Calculated properties

Formula  Space group  Functional  Result
Fe2ScSnO6 (iron scandium tin oxide)  P1  r2SCAN+U  magnetic polarization J 0.10 T
BaVO(H2PO4)(PO4)·H2O  P21/c  r2SCAN+U  magnetic polarization J 0.060 T
CsNaPuF6 (cesium sodium plutonium fluoride)  P-31c  r2SCAN  magnetic polarization J 0.23 T
Y-Mn-Fe compound Y3MnFe8  R3m  r2SCAN  magnetic polarization J 1.28 T; spin polarization at E_F -73 %
V-Mn-Fe compound V2MnFe  P4/mmm  r2SCAN  magnetic polarization J 0.21 T; spin polarization at E_F 49 %
Y-Co-Pd compound Y12Co6Pd  Im-3  r2SCAN  magnetic polarization J 0.008 T; spin polarization at E_F -30 %
La2MnGaO6 (lanthanum manganese gallium oxide)  P21/c  r2SCAN+U  magnetic polarization J 0.39 T
Ta2Co12P7  P-6  r2SCAN  magnetic polarization J 0.46 T; spin polarization at E_F 49 %
YbAgSi (ytterbium silver silicide)  P-62m  r2SCAN  magnetic polarization J 0.090 T; spin polarization at E_F -73 %
Gd3(SeO3)4F  P63mc  r2SCAN  magnetic polarization J 0.75 T
Sc-Au-Bi compound Sc6AuBi2  P-62m  r2SCAN  magnetic polarization J 0.29 T; spin polarization at E_F 48 %
Fr2MoCl6  Fm-3m  r2SCAN+U+rVV10  magnetic polarization J 0.084 T